First-principles data

tetragonal intermetallic LaPdAl3 (I-4m2, No. 119) by DFT-r2SCAN → number of electrons in occupied 5d states per La atom 2.2, barycentre of the filled part of the La 5d band referenced to the Fermi energy -1.91 eV, number of electrons in occupied 4f states per La atom 0.1, barycentre of the filled part of the La 4f band referenced to the Fermi energy -1.60 eV, number of electrons in occupied 4d states per Pd atom 9.3, barycentre of the filled part of the Pd 4d band referenced to the Fermi energy -3.23 eV